DFT results

## PtPdAu6 (P4/mmm), (001)-plane biaxial strain: -2.4%
PBE results
average DOS within approximately ±0.2 eV of the Fermi level: 0.421 states/eV per atom
average in-plane normal stress (+ tensile, − compressive): -2.185 GPa

## Na2ZnSn (P1)
r²SCAN results
formation energy from the elements: -0.11 eV atom⁻¹

## ordered Ba0.25Sr0.25Ca0.5 (P4mm)
r²SCAN results
density ρ: 2.44 g cm⁻³

## Mn4Ni5Be (P4/mmm)
r²SCAN results
V/N: 11.2 Å³/atom